Compound & Symmetry & Theory & Result \\
\hline
Y$_{7}$O$_{6}$F$_{9}$ & C2, No. 5 & r2SCAN & nearest neighbours (Y–O) 2.15 Å; nearest neighbours (Y–F) 2.23 Å \\
C$_{14}$H$_{20}$CaO$_{2}$ & Fdd2, No. 43 & r2SCAN+rVV10 & nearest neighbours (H–C) 1.08 Å; nearest neighbours (C–O) 1.43 Å; nearest neighbours (Ca–O) 2.42 Å \\
C$_{11}$H$_{7}$ClFN$_{3}$O & Cc, No. 9 & r2SCAN+rVV10 & nearest neighbours (H–N) 1.02 Å; nearest neighbours (C–H) 1.08 Å; nearest neighbours (C–O) 1.23 Å; nearest neighbours (C–N) 1.33 Å; nearest neighbours (C–F) 1.35 Å; nearest neighbours (C–C) 1.38 Å \\
Sr$_{2}$Au$_{3}$Ga$_{4}$Al & P-4m2, No. 115 & r2SCAN & nearest neighbours (Au–Ga) 2.58 Å; nearest neighbours (Ga–Al) 2.65 Å; nearest neighbours (Sr–Ga) 3.35 Å \\